Calculated properties

NaCaP₃O₉ (P1̄) / r²SCAN / net moment: 0.00 μB per formula unit
hexagonal BaTiS₃ (P6₃/mmc) / HSE06 / net moment: 0.00 μB per formula unit
Hg₃Zn₃Se₂S₄ (P4̄m2) / r2SCAN+rVV10 / net moment: 0.00 μB per formula unit
Li4Ta2O7 (I4/mmm) / r²SCAN / net moment: 0.00 μB per formula unit